First-principles data

| Crystal | Symmetry | Functional | Remark | Result |
|---|---|---|---|---|
| Rb2LuAgCl6 | Fm-3m | CHGNet 0.3.0 (machine-learned potential) | - | cell volume V (40 atoms) 1199 Å³ |
| Ti2ReIr2CoAl2 | P-4m2, tetragonal | PBEsol | - | cell volume V 109.0 Å³; number of atoms in the cell 8 |
| Zr2AlN MAX phase | - | PBEsol | - | cell volume V (8 atoms) 128.5 Å³; volume per atom 16.07 Å³ |
| BaPbI | P4/nmm, tetragonal | r²SCAN+rVV10 | - | cell volume V (6 atoms) 233.8 Å³; volume per atom 38.97 Å³ |
| Cs2TaOBr5 | I4mm, tetragonal | r2SCAN | - | cell volume V (Z = 2) 628.4 Å³ |
| BaH2SiP4O14 | P-1 | r2SCAN | - | cell volume V (22 atoms) 257.8 Å³ |
| ZrRhCuZn | F222 | r2SCAN | - | cell volume V (16 atoms) 242.4 Å³ |
| TiTa3Co8 | P-4m2, tetragonal | PBEsol | - | cell volume V (Z = 1) 144.7 Å³; volume per atom 12.06 Å³ |
| SrTiO3 (strontium titanium trioxide) | Imma, orthorhombic | rigid-ion Morse (force field) | doubtful | cell volume V (Z = 4) 241.4 Å³ |
| ordered Al0.5In0.5As0.5Sb0.5 | Pmm2, orthorhombic | PET-OMAD-S+D3(BJ) (machine-learned potential) | - | cell volume V (4 atoms) 110.1 Å³ |
| TbFe6In4Si2 | P6/mmm, hexagonal | PBE | - | cell volume V (13 atoms) 203.3 Å³ |
| RhPt2Pd8 | C2/m | PET-OMat-S (machine-learned potential) | - | cell volume V 334.6 Å³; number of atoms in the cell 22 |